With DFT-PBEsol, we obtain for MgZnSe₂ (P3m1) a unit cell volume of 96.89 Å³ and a number of atoms in the cell of 4.
Calculations on Ca₂TlInBr₅Cl (P1) with DFT-PBEsol yield a unit cell volume (10 atoms) of 330.2 Å³ and a volume per atom of 33.02 Å³.
With DFT-r2SCAN, we obtain for L12 FePd₃ a unit cell volume (4 atoms) of 57.65 Å³.
Calculations on ScSiSe (P3̄m1) with r2SCAN+rVV10 yield a unit cell volume (Z = 2) of 133.6 Å³ and a volume per atom of 22.27 Å³.
Calculations on Mn₂Se₃ (R3̄) with DFT-PBEsol yield a unit cell volume (hexagonal axes, 30 atoms) of 526.3 Å³ and a volume per atom of 17.54 Å³.
Calculations on Lu₂AlGaC₂ (Pm) with PET-MAD-S 1.6 (machine-learned potential) yield a unit cell volume of 90.11 Å³ and a number of formula units Z of 1.
With r2SCAN+U, we obtain for LaCe(AsO₄)₂ (I4̄m2) a unit cell volume (Z = 2) of 356.2 Å³.
With PET-MAD-S 1.6 (machine-learned potential), we obtain for Nb₃Ru₄Al (P4/mmm) a unit cell volume of 122.6 Å³, a number of atoms in the cell of 8 and a volume per atom of 15.33 Å³.
Calculations on NaCu₄As₂ (R3̄m) with DFT-r2SCAN yield a unit cell volume (hexagonal axes, 21 atoms) of 340.0 Å³ and a volume per atom of 16.19 Å³.
With DFT-PBEsol, we obtain for LiCaAlF₆ (P312) a unit cell volume (Z = 1) of 104.3 Å³.
With DFT-r2SCAN, we obtain for VPd₂Au (R3̄m) a unit cell volume (hexagonal axes, Z = 3) of 181.8 Å³.
With DFT-r2SCAN, we obtain for CaY₂Ge₄O₁₂ (Cmme) a unit cell volume of 1018 Å³ and a number of formula units Z of 4.
With B3LYP, we obtain for CsCdAuS₂ (Cmme) a unit cell volume (Z = 4) of 640.4 Å³.
Calculations on SrPtH₄ (Immm) with DFT (LDA) yield a unit cell volume of 136.9 Å³ and a number of atoms in the cell of 12.
With DFT-r2SCAN, we obtain for UNi₄Pt (F4̄3m) a unit cell volume (Z = 4) of 316.3 Å³ and a volume per atom of 13.18 Å³.
With DFT-PBEsol, we obtain for Ti₂Co₃Ag₂ (R3m) a unit cell volume (hexagonal axes) of 289.8 Å³ and a number of formula units Z of 3.
With DFT-r2SCAN, we obtain for SrMgIn (P6̄2m) a unit cell volume (9 atoms) of 276.2 Å³.
Calculations on RbK₃S₂ (P4̄m2) with DFT-r2SCAN yield a unit cell volume of 212.3 Å³ and a number of formula units Z of 1.
Calculations on ZrRhGa (P6̄m2) with DFT-HSE06 yield a unit cell volume (3 atoms) of 50.32 Å³.
Calculations on Sn₂Ge₃SeTe₄ (Imm2) with DFT-PBEsol yield a unit cell volume of 545.4 Å³ and a number of formula units Z of 2.
Calculations on SnO2 (P3121) with DFT-PBE yield a unit cell volume (Z = 3) of 164.6 Å³.
With DFT-r2SCAN, we obtain for Rh₂CuZn₃ (Cmmm) a unit cell volume of 156.8 Å³, a number of atoms in the cell of 12 and a volume per atom of 13.07 Å³.
With DFT-PBE, we obtain for GeZrCSn (Pmm2) a unit cell volume (4 atoms) of 86.20 Å³.
With DFT-r2SCAN, we obtain for YCu₄O₈Cl (I4/mmm) a unit cell volume (Z = 2) of 374.1 Å³ and a volume per atom of 13.36 Å³.
With DFT-r2SCAN, we obtain for Ba3In2O5F2 (I4/mmm) a unit cell volume of 400.8 Å³ and a number of atoms in the cell of 24.
With DFT-PBEsol, we obtain for Ca₂AsF (P3̄m1) a unit cell volume of 92.18 Å³, a number of formula units Z of 1 and a volume per atom of 23.04 Å³.
With DFT-r2SCAN, we obtain for HfCrC2 (R-3m) a unit cell volume (hexagonal axes) of 128.6 Å³ and a number of formula units Z of 3.
With PET-OMat-S (machine-learned potential), we obtain for CoPtNiSi₃ (Pmm2) (remark: doubtful: it relaxed to a cell whose proportions differ from the given one's by over 8%) a unit cell volume (6 atoms) of 82.80 Å³.
With r2SCAN+U, we obtain for SrCuCrF₆ (P2₁) a unit cell volume (Z = 8) of 939.6 Å³.
Calculations on EuC2 (I4/mmm) with PET-OMat-S (machine-learned potential) yield a unit cell volume (Z = 2) of 99.70 Å³.
Calculations on MgIn2HfO6 (R3) with MACE-MPA-0 (machine-learned potential) yield a unit cell volume (hexagonal axes) of 373.1 Å³ and a number of atoms in the cell of 30.
Calculations on ScBeB (P6̄2m) with DFT-PBE yield a unit cell volume of 102.0 Å³, a number of atoms in the cell of 9 and a volume per atom of 11.33 Å³.